DFT results

Calculations on Pb2SnSeTe2 (Imm2) with DFT (r2SCAN) yield a volume of 32.4 Å³/atom.
Calculations on MgZnS2 (No. 122) (+3% uniaxial strain along [110]) with MS1 yield an energy relative to the unstrained cell of 4.216 meV/atom and a uniaxial stress, positive in tension of 2.208 GPa.
With DFT (PBEsol), we obtain for Li3Te (Pm-3m) (remark: doubtful) a mean Fermi velocity of 7.699 10⁵ m/s.
With r2SCAN+U on a learned potential's paths, we obtain for vacancy-mediated Ba self-diffusion in Ba4Mn3O10 (No. 64) (ion charge: 2, path: the easiest) a migration barrier of 1.99 eV.
Calculations on Mn2Pt5Al (Pbam) with DFT (r2SCAN) yield a density of 15.62 g/cm³, an energy above competing phases of -13 meV/atom, a cohesive energy of 5.56 eV/atom and a states at Fermi level of 0.31 per eV per atom.
Calculations on a S vacancy in ZnAlAsS (No. 160) with hybrid DFT (HSE06) (remark: further charges may be stable) yield a transition level above valence band (+2/0) of 0.80 eV, a transition level below conduction band (+2/0) of 1.47 eV, a transition level above valence band (0/-2) of 1.93 eV and a transition level below conduction band (0/-2) of 0.34 eV.
With DFT (r2SCAN), we obtain for Ca2SnGeN4 (No. 31) (remark: signs depend on the cell's orientation) an electrons' part of the Pockels coefficient (r51) of 0.10 pm/V, an electrons' part of the Pockels coefficient (r33) of 0.10 pm/V, an electrons' part of the Pockels coefficient (r23) of -0.35 pm/V, an electrons' part of the Pockels coefficient (r42) of -0.33 pm/V and an electrons' part of the Pockels coefficient (r13) of 0.09 pm/V.
With r2SCAN+rVV10, we obtain for C15H15F2N3O4S (No. 2) a distance to the next valence band of 0.00 eV.
With hybrid DFT (HSE06), we obtain for a C-on-As substitution adjacent to a C-on-As substitution in gallium arsenide a binding energy (positive if they attract) (Fermi level at the valence band's top) of -0.49 eV, a binding energy (positive if they attract) (Fermi level at mid-gap) of -0.49 eV, a binding energy (positive if they attract) (Fermi level at the conduction band's bottom) of -0.49 eV and a binding energy (positive if they attract) (between neutral defects) of -0.49 eV.
Calculations on a-Zr–Hf–Y–O (18 at.% Zr, 9 at.% Hf, 7.6 at.% Y and 65.4 at.% O) with r2SCAN+rVV10 (remark: a learned potential made the glass) yield a density of 6.399 g/cm³, a Young's modulus of 125.691 GPa, a mean coordination of the cations of 6.452, a mean bond length of 2.164 Å and a formation energy of -3.722 eV/atom.
With DFT (r2SCAN), we obtain for RaAmF5 (No. 15) an electron mass (at 2° from the normal to the bc plane) of 33 m_e.
With DFT (r2SCAN), we obtain for AgAu2Bi (No. 123) a volume of 20.6 Å³/atom.
Calculations on electrons in zinc silicate (No. 121) with r2SCAN + SOC yield a Seebeck coefficient at 600 K (doping 1e+18 per cm³) of -456 μV/K, a Seebeck coefficient at 600 K (doping 1e+19 per cm³) of -262 μV/K and a Seebeck coefficient at 600 K (doping 1e+20 per cm³) of -99 μV/K.
Calculations on La2Ni3ZnP4 (No. 115) with DFT (r2SCAN) yield a states at the Fermi level of 0.33 per eV per atom.
With DFT (r2SCAN), we obtain for ZrTi4 (No. 87) a quadrupole coupling size (Ti) of 6.61 MHz and a highest NQR line (Ti) of 1.33 MHz.
Calculations on stillwellite-type barium borophosphate (at 600 K) with DFT (r2SCAN) yield a cubic forces at classical thermal displacements percent of harmonic of 19, a four phonon percent of heat carrying phonons scattering of 23 and a tunnelling percent of conductivity of 34.
Calculations on C4H6O6Zn (P21/c) with r2SCAN+rVV10 shifted to the HSE06 gap yield a refractive index at long wavelengths of 1.72, an electronic permittivity of 2.96, a refractive index at 589 nm of 1.76, a birefringence at long wavelengths of 0.158, a birefringence at 589 nm of 0.179 and a Abbe number of 24.
With DFT (r2SCAN), we obtain for La2CuAu (No. 26) a volume of 26.4 Å³/atom.
With TM, we obtain for MgHfF6 (Fm-3m) a theoretical smallest direct gap of 7.394 eV.
Calculations on K2BaSbF (P4/mmm) with r2SCAN+rVV10 yield a field gradient Vzz (K) of -0.73 ×10²¹ V/m², a field gradient's asymmetry (K) of 0.12, a quadrupole coupling size (K) of 1.06 MHz, a highest NQR line (K) of 0.533 MHz, a field gradient Vzz (Ba) of 6.91 ×10²¹ V/m² and a field gradient's asymmetry (Ba) of 0.00.
With r2SCAN+rVV10, we obtain for a-GeAsSeS (atomic ratio Ge:As:Se:S = 21:22:51:6) (remark: a learned potential made the glass) a mean Born charge (As) of 1.03 e, a mean Born charge (Ge) of 2.42 e, a mean Born charge (S) of -1.59 e and a mean Born charge (Se) of -1.25 e.
With hybrid DFT (HSE06), we obtain for In8Bi7P (Imm2) a theoretical band gap of 0.00 eV.
Calculations on 2H-NbS2 (P63/mmc) with r2SCAN+rVV10 yield an electron mass (in the ab plane) of 1.9 m_e and an electron mass (along c) of 9.3 m_e.
Calculations on Sc3InAlN5 (No. 160) with DFT (LDA) yield a mean electron mass of 0.44 m_e.
With DFT (r2SCAN), we obtain for Na4SnO3 (No. 9) a mean Bader charge (Na) of 0.85 e, a mean Bader charge (Sn) of 1.02 e and a mean Bader charge (O) of -1.47 e.
Calculations on Zr4Rh4SbAs3 (No. 215) (-1.5% uniaxial strain along [001]) with PBEsol+DMFT yield a largest lasting moment of a d shell in the paramagnet of 0.000 μB and a largest instantaneous moment of a d shell of 1.185 μB.
Calculations on Mg3Pt2Au (P4/mmm) with hybrid DFT (HSE06) yield an energy of formation of -0.84 eV/atom.
With hybrid DFT (HSE06), we obtain for the (001) surface of CoSn2O5 (Cmcm) (ending in O over SnO, from the bulk band edges) a surface electron affinity of 4.62 eV.
Calculations on In4AlP3Bi2 (No. 119) with AM05 yield an energy of formation of -0.04 eV/atom.
With r2SCAN+rVV10, we obtain for C10H15N5O2 (No. 2) an energy above hull of 224 meV/atom, a cohesive energy of 4.60 eV/atom and a density of 1.45 g/cm³.
With r2SCAN+rVV10 with HSE06 band edges, we obtain for a Tb-on-Mg substitution in Mg2Al2Se5 (No. 164) (in the growth that favours it most) (remark: further charges may be stable) a formation energy with Fermi level in mid gap of -0.23 eV.
With r2SCAN+rVV10, we obtain for PrTe2Se (No. 63) a states at Fermi level with spin-orbit coupling of 0.17 per eV per atom.